[TPSS] rhombohedral Sc3BN4 (R-3m, No. 166): unit cell volume (hexagonal axes, Z = 3) = 239.4 Å³, volume per atom = 9.973 Å³
[HSE06] NaC2O2 (Immm): unit cell volume (20 atoms) = 260.4 Å³
[PBEsol+D3(BJ)] cubic CsO4Br (F-43m, No. 216): unit-cell volume (Z = 4) = 503.8 Å³
[r2SCAN] wurtzite-stannite MgCu2SiS4: unit cell volume = 297.6 Å³, number of atoms in the cell = 16, volume per atom = 18.60 Å³